First-principles data

According to r2SCAN, the (010) surface of Nb5Ge (space group Cmmm) (ending in NbGe over Nb) has an E_vac − E_F of 3.91 eV.

At the r²SCAN+SOC level, the LuIrAl (10-10) surface (space group P-62m, #189) (6.0-Å-thick slab) shows an E_vac − E_F of 3.56 eV.

At the r2SCAN level, the Nb₂W₃Mo₄ (109) surface (space group I4/mmm, #139) shows an E_vac − E_F of 4.59 eV.

According to r2SCAN, the ZrCo₂B₂ (105) surface (space group I4/mmm, #139) (treated as non-magnetic) has an E_vac − E_F of 4.15 eV.

According to PBEsol, the CaIrGa₄ (001) surface (space group Pmma, #51) (13.8-Å-thick slab) has an E_vac − E_F of 3.39 eV.

According to r2SCAN, the YSc₆Zr (10-10) surface (space group P-6m2, #187) (top layer ScZr, then 2 Sc) has an E_vac − E_F of 3.53 eV.

According to PBEsol, a film, in (110) orientation, of Ta₄WMo (~9 Å thick) has an E_vac − E_F of 4.75 eV.

At the r2SCAN level, the (210) surface of La5Ir4Sn10 (space group P4/mbm) (ending in IrSn (out of LaIr2Sn2) over La (out of LaSn) and LaSn2) shows an E_vac − E_F of 3.59 eV.

At the r2SCAN level, the (001) surface of YRuSn2 (space group Cmcm) (11.0 Å film) shows an E_vac − E_F of 4.11 eV.

At the r2SCAN level, the Zr₂Ni₂InSb (112) surface (space group I-42d, #122) (top layer InSb, then 2 Ni) shows an E_vac − E_F of 4.56 eV.

According to PBEsol, the (001) surface of rock-salt ScAs (space group Fm-3m) (16.2 Å film) has an E_vac − E_F of 4.41 eV.

In experiments on NbSi2 (P6222), the work function is 4.19 eV (298 K). According to r2SCAN, the (101) surface of C54 NbSi2 (space group Fddd) has an E_vac − E_F of 4.98 eV.

At the r2SCAN level, the Ti₃InN (100) surface (space group Cmmm, #65) (top layer TiIn, then Ti) shows an E_vac − E_F of 3.91 eV.

According to r²SCAN+rVV10, the Cr₂CoB₂ (101) surface (space group P4/mbm, #127) (5.2-Å-thick slab) has an E_vac − E_F of 4.17 eV.

According to r2SCAN, the SrP₂ (11-1) surface (space group P2₁/c, #14) (top layer P, then P, Sr and P) has an E_vac − E_F of 3.53 eV.

According to PBEsol, the V₂RhC (11-20) surface (space group P6₃/mmc, #194) (7.1-Å-thick slab) has an E_vac − E_F of 4.11 eV.

According to r²SCAN+rVV10, the (001) surface of La6SiSe3S2 (space group C2/m) (ending in half a plane of S over La, Se, La and Si) has an E_vac − E_F of 3.00 eV.

At the r2SCAN level, the Ca₂BiPtO₆ (111) surface (space group P2₁/c, #14) (top layer O, then 3 O) shows an E_vac − E_F of 5.09 eV.

At the HSE06 level, the (11-20) surface of Co4PdNi (space group P-6m2) (7.6 Å film) shows an E_vac − E_F of 4.38 eV.

At the r2SCAN level, the Sc₂Ni₂Zn (013) surface (space group Immm, #71) (treated as non-magnetic) shows an E_vac − E_F of 3.48 eV.

At the r2SCAN level, the (111) surface of Sc2SnSb (space group Cmcm) shows an E_vac − E_F of 4.20 eV.

According to r2SCAN, the TiP-type hafnium monophosphide (10-10) surface (space group P6₃/mmc, #194) has an E_vac − E_F of 4.06 eV.

According to r2SCAN, the (103) surface of Ba4Mo3O10 (space group I4/mmm) (ending in O over O, MoO and Ba) has an E_vac − E_F of 2.84 eV.

At the r2SCAN level, the SrAg (100) surface (space group Pnma, #62) (top layer Sr, then Ag) shows an E_vac − E_F of 2.34 eV.

According to r²SCAN+rVV10, the Zn₂SnSb₂ (310) surface (space group C2/m, #12) has an E_vac − E_F of 4.28 eV.

According to r2SCAN, the HfRuFeGa (110) surface (space group F-43m, #216) (8.6-Å-thick slab) has an E_vac − E_F of 4.40 eV.

According to r2SCAN, the Chevrel-phase YMo₆S₈ (11-20) surface (space group R-3, #148) has an E_vac − E_F of 5.23 eV.

At the r2SCAN level, the BaMgAu₂Zn₂ (10-10) surface (space group P-3m1, #164) (15.6-Å-thick slab) shows an E_vac − E_F of 3.79 eV.

At the PBEsol level, the CrTiHfN₃ (11-20) surface (space group P3m1, #156) (9.2-Å-thick slab) (remark: not the ground state) shows an E_vac − E_F of 3.44 eV.

According to HISS, an isolated sheet of NbMoSe₃Te (space group Pmn2₁, #31) (3 ML) (remark: doubtful) has an E_vac − E_F of 5.86 eV.

According to mBEEF, the TiSiNbGe₃ (100) surface (space group C2, #5) (6.4-Å-thick slab) has an E_vac − E_F of 4.40 eV.

At the WC level, the (110) surface of WPd5Cu4 (space group P4/mmm) (7.9 Å film) shows an E_vac − E_F of 4.81 eV.